Calculated properties

Task: estimate the PBE result for wurtzite aluminium antimonide (applied [11-20]–[0001] shear of +3%) (remark: doubtful).
Answer: static relative permittivity 13
In experiments on unstrained AlSb (F-43m), the static permittivity is 11 (300 K).

Q: What does r2SCAN give for CsPd2P2 (space group Cmcm)?
A: The net spin moment is 0.0 Bohr magnetons per atom.

Task: estimate the PET-OMAD-S (machine-learned potential) result for rock-salt PbSe (space group Fm-3m) (at 8 GPa).
Answer: bulk modulus K 85 GPa
When PbSe (Fm-3m) at ambient pressure is measured, the bulk modulus is 50 GPa.

Task: estimate the LDA result for cubic ZrV3 (space group Fm-3m).
Answer: average DOS within approximately ±0.4 eV of the Fermi level 1.720 states/eV per atom

Task: estimate the PBE result for hexagonal Ca3La2Ir3O12 (space group P-62m).
Answer: net spin moment 0.0 Bohr magnetons per atom

Task: estimate the HSE06 result for Na3LaAl2P4 (space group Cm).
Answer: computed direct band gap 2.15 eV

Task: estimate the the Bethe-Salpeter equation (on r2SCAN's bands) result for rhombohedral Sc2(BO3)F3 (space group R32).
Answer: E_b^BSE (lowest singlet exciton) 1.756 eV and E(S_1) − E(T_1) 146.4 meV

Task: estimate the HSE06 result for hexagonal Ca2ThS3 (space group P63/mmc).
Answer: computed direct band gap 0.46 eV